Computed values

According to HSE06, tetragonal H1 Mn4 Na1 O4 in I-4 has a calculated least direct gap of 3.13 eV.

According to HSEsol, tetragonal sodium copper aluminum telluride (NaCuAl2Te4) in I-4 has a calculated least direct gap of 2.27 eV and a density of 4.52 g/cm³.